DFT results

With HSE, we obtain for sodium indium oxide (NaInO₂) [I-42d, #122] (remark: doubtful: it relaxed to a cell whose proportions differ from the given one's by over 8%) a cell volume of 254.7 Å³ and a number of formula units Z of 4.
Calculations on InGa5ScSb7 [R3m] with GGA-PBEsol yield a cell volume (hexagonal axes) of 1271 Å³ and a number of formula units Z of 3.
With r2SCAN+rVV10, we obtain for PdGa2Br8 [C2/m] a cell volume (22 atoms) of 681.8 Å³.
With r2SCAN+rVV10, we obtain for KCaBr3 [Cmcm] a cell volume (Z = 4) of 627.8 Å³ and a volume per atom of 31.39 Å³.
With GGA-PBEsol, we obtain for Sc₂SbS [Pnma, #62] a cell volume (16 atoms) of 341.3 Å³.
With PET-MAD-S 1.6 (machine-learned potential), we obtain for AgCu₄As₃S₄ [Pm, #6] a cell volume (Z = 1) of 233.1 Å³ and a volume per atom of 19.43 Å³.
With r²SCAN, we obtain for TiTaCN [R3m, #160] a cell volume (hexagonal axes) of 125.3 Å³ and a number of atoms in the cell of 12.
With GGA-PBEsol, we obtain for rubidium lithium dysprosium bromide (Rb₂LiDyBr₆) [P4/mmm, #123] a cell volume of 322.6 Å³ and a number of atoms in the cell of 10.
With PBE+U, we obtain for lithium manganese oxide (LiMn₃O₄) [C2/m, #12] a cell volume of 336.0 Å³, a number of atoms in the cell of 32 and a volume per atom of 10.50 Å³.
With r2SCAN+D3(BJ), we obtain for Sn5S2Se8 [C2/m] a cell volume of 771.4 Å³, a number of formula units Z of 2 and a volume per atom of 25.71 Å³.
Calculations on Pb3Ge4S3Se4 [R3m] with GGA-PBEsol yield a cell volume (hexagonal axes, Z = 3) of 972.7 Å³.
With GGA-PBEsol, we obtain for magnesium tin selenide (MgSnSe₂) [R-3m, #166] a cell volume (hexagonal axes) of 283.3 Å³ and a number of formula units Z of 3.
Calculations on hcp Mg [P63/mmc] with GGA-PBE yield a cell volume (2 atoms) of 45.61 Å³.
Calculations on Ca₂La₄Sn₂AsN [I4/mmm, #139] with HISS yield a cell volume (Z = 2) of 598.3 Å³ and a volume per atom of 29.92 Å³.
Calculations on magnesium zinc oxide (MgZn₄O₅) [I-4, #82] with SevenNet-l3i5 (machine-learned potential) yield a cell volume (20 atoms) of 247.2 Å³ and a volume per atom of 12.36 Å³.
Calculations on strontium nickel silicide (SrNi₅Si₃) [Cmcm, #63] with r²SCAN yield a cell volume of 504.7 Å³ and a number of atoms in the cell of 36.
With PET-MAD-S 1.6 (machine-learned potential), we obtain for NaLiRaSnSe4 [I-4] a cell volume of 478.7 Å³ and a number of atoms in the cell of 16.
Calculations on strontium iron ruthenium oxide (Sr₂FeRuO₄) [I4/mmm, #139] with r²SCAN yield a cell volume (16 atoms) of 224.2 Å³ and a volume per atom of 14.01 Å³.
With r2SCAN+D3(BJ), we obtain for double perovskite Ba2YSbO6 [Fm-3m] a cell volume (40 atoms) of 594.5 Å³ and a volume per atom of 14.86 Å³.
With EAM (force field), we obtain for NiCu intermetallic [Pm-3m, #221] a cell volume (Z = 1) of 24.21 Å³ and a volume per atom of 12.10 Å³.
With GGA-PBEsol, we obtain for MgIr2In [P4/mmm] a cell volume (Z = 1) of 62.38 Å³.
With GGA-PBEsol, we obtain for LiZrCu₃Au intermetallic [R3m, #160] a cell volume (hexagonal axes) of 267.1 Å³ and a number of atoms in the cell of 18.
With r²SCAN, we obtain for palladium selenide (Pd₃₇Se₃₀) [Pm-3m, #221] a cell volume (Z = 1) of 1241 Å³ and a volume per atom of 18.52 Å³.
Calculations on Sn2SeS3 [P-3m1] with PET-OMat-S+D3(BJ) (machine-learned potential) yield a cell volume of 283.0 Å³ and a number of formula units Z of 2.